Computed values

Q: What does HSE06 give for the (22-1) face of KYW2O8 (space group C2/c, No. 15) (top layer half a plane of O, then O, KWO, half a plane of O and YO, from the bulk band edges)?
A: The surface electron affinity is 3.52 eV.

Task: estimate the LDA result for the (100) surface of Sc4GeO8 (space group C2/m) (15.1 Å film).
Answer: surface electron affinity 5.30 eV

Q: What does vdW-DF2 give for a two-dimensional (2D) nanosheet of MgSnGe2O6 (space group R3, No. 146) (thickness 1 layer) (remark: doubtful)?
A: The surface electron affinity is 3.12 eV.

Q: What does r2SCAN give for the (10-10) face of trigonal K2GeF6 (top layer K, then F, from the bulk band edges)?
A: The surface electron affinity is 0.57 eV.

Task: estimate the r2SCAN result for the (110) surface of CsTh2(PO4)3 (space group C2/c) (ending in O (out of PO) over 2 O, Cs, P (out of PO) and O, from the bulk band edges).
Answer: surface electron affinity 2.39 eV

Q: What does r2SCAN give for the (210) face of NH4BPO4F (space group P213, No. 198) (top layer half a plane of F, then HB2O, from the bulk band edges)?
A: The surface electron affinity is 0.95 eV.

Q: What does r2SCAN give for the (110) face of orthorhombic La2Ti2O7 (space group Cmc21, No. 36) (top layer O, then Ti and O, from the bulk band edges)?
A: The surface electron affinity is 2.90 eV.

Task: estimate the HSE06 result for the (001) surface of CaFeO2 (space group P-421m) (ending in Ca over 2 O, from the bulk band edges).
Answer: surface electron affinity -0.24 eV

Task: estimate the r2SCAN result for the (001) face of Sr2YSbO6 (space group P21/c, No. 14) (top layer 2 O, then YSb, from the bulk band edges).
Answer: surface electron affinity 1.04 eV

Task: estimate the r2SCAN result for the (100) face of CaBiO(PO4) (space group P-1, No. 2) (top layer BiO2, then O, from the bulk band edges).
Answer: surface electron affinity 1.91 eV

Q: What does HSE06 give for the (100) surface of MgHg3Te4 (space group Pmn21) (ending in MgHgTe2 over Hg2Te2, from the bulk band edges)?
A: The surface electron affinity is 4.58 eV.

Task: estimate the r2SCAN+rVV10 result for tin replacing bismuth in a sheet of NiBi2F8 (1 out of 6) (remark: not the ground state; doubtful).
Answer: electron affinity 5.53 eV